Calculations on Li₈SrPt in R3̄ with r2SCAN yield a unit-cell volume (hexagonal axes) of 724.2 Å³ and a number of atoms in the cell of 30.
With PBEsol, we obtain for Y₆Al₂O in Fm3̄m a unit-cell volume of 844.8 Å³ and a number of atoms in the cell of 36.
Calculations on ordered GaP₀.₂₅As₀.₇₅ in Cm with r2SCAN yield a unit-cell volume (16 atoms) of 356.5 Å³ and a volume per atom of 22.28 Å³.
Calculations on ordered Sn₀.₄Si₀.₆ in R3̄m with PBE yield a unit-cell volume (hexagonal axes) of 796.4 Å³, a number of atoms in the cell of 30 and a volume per atom of 26.55 Å³.
Calculations on Fe₆InGe in P4/mmm with HSE06 (remark: doubtful: it relaxed to a cell whose proportions differ from the given one's by over 8%) yield a unit-cell volume of 109.7 Å³ and a number of atoms in the cell of 8.
With r2SCANh, we obtain for ZrPt in Cmcm a unit-cell volume of 152.2 Å³ and a number of atoms in the cell of 8.
With PBE, we obtain for BaMnS₃ in P6₃/mmc a unit-cell volume (10 atoms) of 222.3 Å³.
Calculations on Nb₂InC MAX phase in P6₃/mmc with PET-OMat-S (machine-learned potential) yield a unit-cell volume (Z = 2) of 128.9 Å³.